DFT results

When NaZnF3 (sodium zinc fluoride) [R3c, rhombohedral] is calculated with vdW-DF3-opt2, the volume of the conventional unit cell (hexagonal axes) is 363.9 Å³ and the number of atoms in the cell is 30.
When LaMg2Rh [Cmcm] is calculated with r2SCAN, the volume of the conventional unit cell (Z = 4) is 369.9 Å³.
When CoNbZn2 [P4/mmm, tetragonal] is calculated with PBEsol, the volume of the conventional unit cell (4 atoms) is 54.48 Å³.
We ran r2SCAN+SOC on Cu3HfS4 [P-43m, cubic] and found that its volume of the conventional unit cell (Z = 1) is 169.4 Å³.
We ran EAM (force field) on CoCu2Ti [P4mm, tetragonal] (remark: doubtful: it relaxed to a cell whose proportions differ from the given one's by over 8%) and found that its volume of the conventional unit cell is 52.85 Å³, its number of formula units Z is 1 and its volume per atom is 13.21 Å³.
When NbTaTi [Imma, orthorhombic] is calculated with r2SCAN, the volume of the conventional unit cell is 212.8 Å³ and the number of atoms in the cell is 12.
When CTa3V3 [Fd-3m, cubic] is calculated with r2SCAN, the volume of the conventional unit cell (112 atoms) is 1595 Å³.
When BNTh [Cmcm, orthorhombic] is calculated with r2SCAN, the volume of the conventional unit cell is 161.6 Å³ and the number of atoms in the cell is 12.
We ran TPSS on C2SiTa [Pmm2, orthorhombic] and found that its volume of the conventional unit cell is 46.30 Å³ and its number of formula units Z is 1.
When Cd2K2Rb2SiSn [Amm2, orthorhombic] is calculated with r2SCAN, the volume of the conventional unit cell is 600.1 Å³ and the number of atoms in the cell is 16.
When FeGa4Ir2 [C2/m, monoclinic] is calculated with HSE06 (remark: doubtful), the volume of the conventional unit cell is 211.0 Å³ and the number of formula units Z is 2.
We ran PET-OMAD-S (machine-learned potential) on ScTe4Y [C2/c, monoclinic] and found that its volume of the conventional unit cell (Z = 4) is 663.7 Å³.
We ran r2SCAN on CuHgInTe3 [C2221, orthorhombic] and found that its volume of the conventional unit cell is 767.0 Å³ and its number of atoms in the cell is 24.
We ran Stillinger-Weber (force field) on CdHg4Se5 [I-4m2, tetragonal] and found that its volume of the conventional unit cell is 561.1 Å³ and its number of formula units Z is 2.
We ran r2SCAN+rVV10 on PuTe2 (plutonium ditelluride) [P4/nmm, tetragonal] and found that its volume of the conventional unit cell (6 atoms) is 178.4 Å³.
We ran PET-OMAD-S (machine-learned potential) on Al5LaRh [P4/mmm, tetragonal] and found that its volume of the conventional unit cell (7 atoms) is 131.7 Å³ and its volume per atom is 18.82 Å³.
We ran r2SCAN on Eu2InPt2 [C2/c, monoclinic] and found that its volume of the conventional unit cell is 476.2 Å³ and its number of formula units Z is 4.
We ran r2SCAN on CrH4Ti [C2/m, monoclinic] and found that its volume of the conventional unit cell (Z = 4) is 163.9 Å³ and its volume per atom is 6.830 Å³.
We ran r2SCAN on BiO2 (bismuth dioxide) [P42/mnm, tetragonal] and found that its volume of the conventional unit cell is 91.98 Å³ and its number of atoms in the cell is 6.
We ran r2SCAN on Sn3SeS2 [Pnma] and found that its volume of the conventional unit cell (24 atoms) is 636.5 Å³ and its volume per atom is 26.52 Å³.
When Ne (neon) [Fm-3m, cubic] is calculated with HSE06+D3 (remark: doubtful: two programs disagree under rVV10), the volume of the conventional unit cell is 72.16 Å³ and the number of atoms in the cell is 4.
When CrFeP [P21/m, monoclinic] is calculated with r2SCAN, the volume of the conventional unit cell (18 atoms) is 210.2 Å³.
We ran r2SCAN+D3(BJ) on InPS3 [Cmc21, orthorhombic] and found that its volume of the conventional unit cell (20 atoms) is 416.0 Å³.
When MoNb3S8 [R3m, rhombohedral] is calculated with HSE06+D3(BJ), the volume of the conventional unit cell (hexagonal axes) is 632.3 Å³ and the number of atoms in the cell is 36.
We ran SevenNet-0+D3(BJ) (machine-learned potential) on AlBaGaO4 [P63, hexagonal] and found that its volume of the conventional unit cell (14 atoms) is 218.9 Å³ and its volume per atom is 15.64 Å³.
When Ge3Ta5 [I4/mcm, tetragonal] is calculated with r2SCAN+rVV10, the volume of the conventional unit cell (32 atoms) is 523.8 Å³.
When N15Nb4O4Ti13 [P-3m1, trigonal] is calculated with PBEsol, the volume of the conventional unit cell (36 atoms) is 362.5 Å³ and the volume per atom is 10.07 Å³.
When AuCuPdSn2 [P3m1, trigonal] is calculated with HSE06, the volume of the conventional unit cell is 94.73 Å³ and the number of formula units Z is 1.
When Zn2SiF8 [C2/m] is calculated with r2SCAN, the volume of the conventional unit cell (22 atoms) is 237.4 Å³ and the volume per atom is 10.79 Å³.
We ran PBEsol on I2KLiO8 [R-3m, rhombohedral] and found that its volume of the conventional unit cell (hexagonal axes) is 575.1 Å³ and its number of formula units Z is 3.
We ran SCAN on N4TiV3 [Pm-3m, cubic] and found that its volume of the conventional unit cell is 70.29 Å³, its number of formula units Z is 1 and its volume per atom is 8.787 Å³.
We ran r2SCAN on LiFeO2 (lithium iron(III) oxide) [C2/m, monoclinic] and found that its volume of the conventional unit cell (Z = 2) is 72.70 Å³.